DFT results

At the PBEsol level, AgCuIn4 (P4/mmm) shows a unit cell volume of 131.8 Å³ and a number of formula units Z of 1.